orthorhombic TaNbC in Fmmm; DFT-PBEsol; minimum optical phonon frequency ω<sub>min</sub> at the Γ point (imaginary modes negative) 146.8 cm⁻¹
Cu2Ga2Se3Te in C2; DFT-HSE06; minimum optical phonon frequency ω<sub>min</sub> at the Γ point (imaginary modes negative) 61.88 cm⁻¹
cubic CoPtGe in F-43m, lattice parameters set to RhPtGe values; DFT-HSE06; minimum optical phonon frequency ω<sub>min</sub> at the Γ point (imaginary modes negative) 160.0 cm⁻¹
monoclinic V<sub>2</sub>Al<sub>3</sub> in C2/m; SevenNet-l3i5 (machine-learned potential) (remark: doubtful: it relaxed to a cell whose proportions differ from the given one's by over 8%); minimum optical phonon frequency ω<sub>min</sub> at the Γ point (imaginary modes negative) 170.0 cm⁻¹
monoclinic SrGa<sub>2</sub>O<sub>4</sub> in C2, lattice parameters set to SrAl<sub>2</sub>O<sub>4</sub> values; DFT-r2SCAN; minimum optical phonon frequency ω<sub>min</sub> at the Γ point (imaginary modes negative) 76.90 cm⁻¹; mean clamped-ion dielectric constant 3.212; direction-averaged n(0) 1.792
hexagonal NaBC in P-6m2; PET-OMat-S (machine-learned potential); minimum optical phonon frequency ω<sub>min</sub> at the Γ point (imaginary modes negative) 212.6 cm⁻¹
rhombohedral VNbMoP<sub>3</sub> in R3, +1.6% biaxial strain parallel to (0001); DFT-PBEsol; minimum optical phonon frequency ω<sub>min</sub> at the Γ point (imaginary modes negative) 196.6 cm⁻¹
PtTe2 in P-3m1, +0.5% uniaxial strain along [11-20]; DFT-HSE06; minimum optical phonon frequency ω<sub>min</sub> at the Γ point (imaginary modes negative) 114.7 cm⁻¹